Computed values

When CaNiIn4 (Cmcm) is calculated with r2SCAN meta-GGA, the plasma energy ħω_p along a is 6.0 eV, the plasma frequency along the b axis is 4.2 eV and the c-axis plasma frequency is 5.0 eV.

We ran r2SCAN meta-GGA on Er₄YAl₁₅ (R3̄m, #166) and found that its plasma energy ħω_p along a is 3.9 eV and its c-axis plasma frequency is 4.3 eV.